Calculated properties

(0001)-oriented 3R-Ta₂CS₂ surface, top layer S, then Ta
functional: r2SCAN+rVV10
cleavage energy per unit area: 25.6 meV Å⁻²
tensile surface stress τ averaged over in-plane directions: 0.1 N/m